DFT results

According to r²SCAN, PdCo2Nb2 (P4/mbm) (remark: The state that began with all its spins parallel has moments of quite other sizes, and lies 15 meV per spin above this order in r2SCAN, which is far less than in the model. So its spins don't follow the model, and none of these values can be relied on) has a Néel temperature of 191 K, a mean-field estimate of the ordering temperature of 247 K and a lowest spin-wave speed c_min of 29 km/s. According to PET-MAD-S 1.6 (machine-learned potential), ZnHg2Mg3S6 (P3m1) has a lowest zone-center optical phonon frequency (negative if imaginary) of 21.30 cm⁻¹, a directionally averaged lattice thermal conductivity κL at 300 K of 2.772 W/(m·K), a phonon thermal conductivity κph in the plane normal to c at 300 K of 3.829 W/(m·K), a c-axis component of the lattice thermal conductivity tensor at 300 K of 0.659 W/(m·K) and an average κL at 300 K (isotopically pure) of 2.863 W/(m·K). According to r²SCAN, CuPt (P-6m2) has a mean Bader effective charge QB of Pt of -0.33 e and a mean Bader effective charge QB of Cu of 0.33 e. According to PBEsol, the (101) surface of Ru4FeIr4 (I4/mmm) (13.6 Å film) has an avg. NN distance rNN of 2.591 Å, a z_max − z_min of the slab's atomic positions of 12.25 Å and a smallest interatomic separation of 2.543 Å. At the r2SCAN+U level, FeS2O8 (R3) shows an absolute difference between majority- and minority-spin VBM energies of 0.20 eV and a CBM offset between the two spin channels of 2.12 eV. According to r²SCAN, Zn5Au4Hf (P4/mmm) has a mean Bader effective charge QB of Hf of 1.05 e, a mean Bader effective charge QB of Au of -0.66 e and a mean Bader effective charge QB of Zn of 0.32 e. At the MACE-MPA-0 (machine-learned potential) level, RuCo4Ni (P3m1) (remark: without LO-TO splitting) shows a highest optical phonon frequency at Γ of 252 cm⁻¹. According to PBEsol, manganese at the cobalt position in Sn2Co (I4/mcm) (sublattice concentration 1/8) has a substitution energy E_sub of 0.38 eV. According to r2SCAN+rVV10, ScSbSe3 (R3m) (T/K = 300) has a 50% thermal conductivity accumulation frequency at 100 nm grain size of 51 cm⁻¹ and a 90% thermal conductivity accumulation frequency at 100 nm grain size of 110 cm⁻¹. At the r²SCAN level, MgCs2Te2 (Ibam) shows a mass per unit volume of 3.97 g/cm^3, an E_compound − E_competing phases of -35 meV/atom and a cohesive energy (E_coh) of 2.82 eV per atom. At the r²SCAN level, the (001) surface of Ag4Cu3F10 (I4/mmm) (ending in F over Ag) shows an on-site magnetic moment μ of the outermost Cu atoms of 0.81 μ_B. At the r²SCAN level, CoCs2S2F (P-3m1) (remark: doubtful: a label or description may not fit the structure that was computed) shows an average electron effective mass of 1.03 mₑ. In the lab, Na2CoCl4 (Pnma) shows a refractive index of 1.55 (at 589 nm, least principal value). According to r2SCAN+U shifted to the HSE06 gap, Na2CoCl4 (Pnma) has a n∞ of 1.61, a high-frequency dielectric constant of 2.58, a refractive index at 589 nm of 1.63, a birefringence Δn at long wavelengths of 0.019, a Δn at 589 nm of 0.021 and a νd of 42. At the r²SCAN level, Co2MgLa5 (Immm) shows a shortest La–Co bond length of 2.70 Å and a shortest La–Mg bond length of 3.63 Å. According to r²SCAN, Mn and Si on each other's sites in hexagonal Mn5Si3 (P63/mcm) (charge: 0) (remark: ends as another defect, in which an exchanged atom lies far from the site that it was given) has a formation energy of a close antisite pair of 2.67 eV. According to r2SCAN + SOC, Pt3Ni2Mn3 (Immm) has an orbital moment per Ni atom (M ∥ c) of 0.018 μ_B. According to r²SCAN, Pt6ZrSc (P4/mmm) has a compression modulus of 230 GPa. At the r2SCAN+rVV10 with HSE06 band edges level, chlorine at the oxygen position in SnHPO4 (P21/c) (crystallographic site 4e, x/a = 0.49, y/b = 0.08, z/c = 0.77) shows a (+/-) CTL above the VBM of 2.40 eV and a (+/-) CTL below the CBM of 2.05 eV. At the r²SCAN level, Al2Ga3Ca3 (Cmcm) shows a plasma energy of 2.78 eV, a root-mean-square Fermi velocity of 4.89 ×10⁵ m/s, a resistivity–mean free path product (ρλ) of 32.9 ×10⁻¹⁶ Ω m², a lowest plasma frequency ωp of 1.95 eV, a maximum plasma frequency of 3.66 eV and a product of resistivity and electron mean free path along the most favourable axis of 19.7 ×10⁻¹⁶ Ω m². At the r²SCAN level, Ga4ZrSc2 (I4/mmm) shows an average atomic basin volume of scandium from Bader analysis of 11.5 Å³, an average atomic basin volume of zirconium from Bader analysis of 18.1 Å³ and an average atomic basin volume of gallium from Bader analysis of 22.4 Å³. According to r2SCAN+rVV10, a (0001)-oriented Al2Mg2Te2S3 surface (P-3m1) has a surface ionization potential (IP) of 5.57 eV. At the r²SCAN level, PtLi2H4 (I4/mmm) shows an E_hull of 10 meV/atom, a cohesive energy (E_coh) of 3.07 eV per atom, a mass per unit volume of 5.36 g/cm^3 and a SOC-corrected formation energy of -0.471 eV per atom. At the DD-RSH-CAM level, V on Ga's site in Ag2InGaTe4 (I-4) shows a (0/-) CTL below the CBM of 0.77 eV. According to r²SCAN, YAuGa (P63/mmc) has a shear modulus μ of 53.0 GPa, a Young modulus of 134 GPa, a Poisson's ratio of 0.27, a mass per unit volume of 9.46 g/cm^3, an inverse volume compressibility of 89.8 GPa and an elastic anisotropy index Aᵁ of 0.40. According to r2SCAN+U shifted to the HSE06 gap, PdFeSbO6 (P-31c) has an ordinary index no at 589 nm (E ⊥ c) of 2.71 and a refractive index at 589 nm for light polarized along c of 2.55. At the the RPA on formation and cohesion (on r2SCAN's orbitals) level, TaCo (Pm-3m) (remark: from ferromagnetic hcp Co) shows a ΔEf^RPA of -0.07 eV per atom. According to r²SCAN, Ti3CoNi2 (P-3m1) has a plasma energy of 3.01 eV, a root-mean-square Fermi velocity of 2.14 ×10⁵ m/s, a resistivity–mean free path product (ρλ) of 13.1 ×10⁻¹⁶ Ω m², a lowest plasma frequency ωp of 2.60 eV, a maximum plasma frequency of 3.19 eV and a product of resistivity and electron mean free path along the most favourable axis of 11.8 ×10⁻¹⁶ Ω m². According to HSE03+SOC, BaP (P-62m) (at the lattice parameters of CaP) has a calculated energy gap of 0.34 eV. Experimentally, SiO2 (amorphous) has an electron mass of 0.5 m_e (film, tunnelling effective mass, thermally grown thin oxide, Fowler-Nordheim tunnelling). According to r²SCAN, SiO2 (C2/m) has an electron m* (∥ c) of 0.60 mₑ, an effective electron mass along a* of 0.69 mₑ and an electron effective mass along b of 0.79 mₑ. According to r²SCAN, a (101)-oriented Pt2YB2C surface (I4/mmm) (half a layer of Y termination above Pt) has an average surface stress (fxx + fyy)/2 (positive in tension) of 1.5 N/m. According to r2SCAN+rVV10, SnSrS2 (P21/c) has a mean Bader effective charge QB of Sr of 1.54 e, a mean Bader effective charge QB of Sn of 0.95 e and a mean Bader effective charge QB of S of -1.25 e. According to r²SCAN, CaN2 (I4/mmm) has a D(E) averaged from about 0.2 eV below to about 0.2 eV above EF of 0.428 states/eV per atom, a ⟨vF⟩ of 5.642 10⁵ m/s, a free-carrier plasma energy averaged over all directions of 5.553 eV, an ωp (basal plane) of 4.604 eV, a bare c-axis plasma frequency ωp,c of 7.078 eV and a bulk resistivity × MFP, directional mean of 10.01 10⁻¹⁶ Ω m².